{"compound": "Al(SH)S", "space_group": "Cmc21", "method": "vdW-DF3-opt2", "volume of the unit cell [Å³]": 274.9, "number of atoms in the cell": 16}
{"compound": "AgSeTe2", "space_group": "I4/mmm", "method": "MACE-MPA-0 (machine-learned potential)", "volume of the unit cell (8 atoms) [Å³]": 211.3}
{"compound": "ZnZr3", "space_group": "Pmmn", "method": "DFT (PBEsol)", "volume of the unit cell (Z = 2) [Å³]": 159.9}
{"compound": "C4H12AlF5N10", "space_group": "Fdd2", "method": "r2SCAN+rVV10", "volume of the unit cell [Å³]": 2207, "number of atoms in the cell": 256, "volume per atom [Å³]": 8.620}